Compound	Symmetry	System	Method	Remark	Result
Cr2Co	Fd-3m	-	MEAM (force field)	without LO-TO splitting	highest phonon wavenumber at q = 0 (without LO–TO splitting) 801 cm^-1
CuNiO2	No. 65	-	r2SCAN+U	-	largest atomic magnetic moment 1.65 Bohr magnetons; saturation magnetization 0.00 T
NpAsS	No. 11	-	r²SCAN	-	elastic modulus c44 42.3 GPa; elastic modulus c55 48.4 GPa; elastic modulus c66 86.5 GPa; elastic modulus c15 1.8 GPa; elastic modulus c25 -1.9 GPa; elastic modulus c35 -1.7 GPa
GeTiTe3	-	sheet	HSE06	-	density of states within about 0.4 eV of the Fermi energy 0.013 states/eV per atom; largest atomic spin magnetic moment 0.975 Bohr magnetons
IrPt	R-3m	on the lattice of IrRh	PBEsol	-	electron-phonon resistivity at 300 K 6 μΩ·cm
Cu2InBS4	No. 82	neutral Cu vacancy, 2c position, (x, y, z) = (0, 0.5, 0.25), copper-rich environment	r²SCAN	-	defect formation enthalpy ΔH_f 0.5 eV
Bi2AlSbTe6	No. 6	-	r2SCAN+rVV10	doubtful: the gap is so narrow that the bands may be inverted	hole eff. mass (directional harmonic avg.) 0.220 m₀
Os(0001) on B-terminated W2B(001)	-	-	r2SCAN+rVV10	-	interfacial cleavage energy 4.92 J m-2; adhesion work (no more than twice the surface energy of the metal) 4.92 J m-2; Young–Dupré contact angle 69 deg; equilibrium interface separation d_eq 1.60 angstrom
LiUF4	No. 15	-	r2SCAN+U	-	energy above the ground-state hull 48 meV atom⁻¹; mass density 6.51 g/cc
Tl3Ca2TaS6	No. 12	-	HSE06	-	calculated energy gap 1.2 eV
Zn2V3O8	No. 166	-	r2SCAN+U	-	per-atom electron population of the occupied Zn(3d) states 9.9; DOS-weighted average of E − E_VBM over occupied Zn 3d states -5.44 eV; per-atom electron population of the occupied V(3d) states 2.9; DOS-weighted average of E − E_VBM over occupied V 3d states -3.42 eV; per-atom electron population of the occupied O(2p) states 5.0; DOS-weighted average of E − E_VBM over occupied O 2p states -3.82 eV
MgBeTe2	Pmn21	electrons	HSE06 with spin–orbit coupling	-	maximum PF/τ at room temperature with a Seebeck coefficient of at least 100 μV/K in magnitude 3.7 ×10¹⁰ W/(m K² s); maximum PF/τ at 600 K with a Seebeck coefficient of at least 100 μV/K in magnitude 20 ×10¹⁰ W/(m K² s)
Rh2ZnGa	No. 123	-	r²SCAN	-	G 94.6 GPa; Young's modulus of elasticity 246 GPa; transverse contraction ratio 0.30; mass density 10.6 g/cc; B 206 GPa; A^U 0.13
LaRhGa3	I4mm	neutral Ga vacancy, Ga-rich	r²SCAN	-	defect formation enthalpy ΔH_f 1.9 eV
CuS2O7	No. 2	-	r2SCAN+U	-	magnetic moment per atom 0.0 μB per atom
ZrTi2Pd3Si3	No. 156	-	r²SCAN	-	frequency of the lowest Γ-point optical mode (negative values denote imaginary frequencies) 84.07 cm^-1
MgZnO2	P3m1	at 600 K	r²SCAN	-	median MFP of heat-carrying phonons 4.2 nm; median group speed of heat-conducting phonon modes 3.3 km s⁻¹; median relaxation time τ of the heat carriers 1.2 ps
CuGePS	No. 160	(0001) surface plane	r²SCAN	-	surface energy σ 0.5 J m-2
Ca3Au3Si	No. 12	-	r²SCAN	-	electronic DOS at the Fermi energy 0.44 per eV per atom
Fe4(C2O4)(PO4)2·2H2O	No. 14	-	r2SCAN+U+rVV10 shifted to the HSE06 gap	-	long-wavelength index of refraction 1.71; electronic contribution to the dielectric constant 2.92; n(589 nm) 1.74; Δn(λ → ∞) 0.090; optical anisotropy Δn (589 nm) 0.103; Abbe number V_d 30
TlCuPu2S4	Cmcm	-	r²SCAN	-	shortest Cu–S distance 2.31 angstrom; shortest Pu–S distance 2.76 angstrom; shortest Tl–S distance 3.21 angstrom
Ra3Nb2S7	No. 139	-	r2SCAN+rVV10	-	volume 25 Å3/atom
CaIr3	No. 7	-	r²SCAN	-	magnetic moment per atom 0.0 μB per atom
Fd-3m Si(110) on Fd-3m Ca2Nb2O7(110)	-	-	r2SCAN+rVV10	-	work of separation (WoS) 1.04 J m-2; minimum distance across the interface d_min 1.73 angstrom; interface dipole 1.16 eV
Bi3SCl7	No. 156	-	r2SCAN+rVV10	-	S quadrupolar coupling constant C_Q (absolute value) 3.22 MHz; position of the highest-frequency peak in the sulfur NQR spectrum 1.61 MHz
ordered In0.4Al0.6P0.8Sb0.2	No. 160	biaxially strained by -1% in the (11-20) plane	r2SCAN+D3(BJ)	-	calculated energy gap 0.8 eV
2H-stannic sulfide	No. 164	pressurized to 1.5 GPa	r2SCAN+D3(BJ)	-	volume 22 Å3/atom
C8H6ClN3O2S4	No. 2	-	r2SCAN+rVV10	-	elastic modulus c24 -1.0 GPa; elastic modulus c25 1.2 GPa; elastic modulus c26 -6.4 GPa; elastic modulus c34 -0.4 GPa; elastic modulus c35 3.4 GPa; elastic modulus c36 -4.1 GPa
RbTlH2Cl4	No. 97	-	r2SCAN+rVV10	-	enthalpy of formation -1.2 eV per atom
F-43m AlSb(110) on F-43m CdSe(110), fit 2	-	-	HSE06	this method missed its lab check	hole barrier from AlSb into CdSe 1.23 eV; electron barrier from CdSe into AlSb 1.39 eV
Zr2Ag	No. 139	(101) surface plane, outermost layer a half-occupied layer of Ag, subsurface Zr	r²SCAN	-	direction-averaged surface stress (tensile positive) 2.3 N/m
CuPtF6	No. 2	-	r²SCAN	-	volume 12 Å3/atom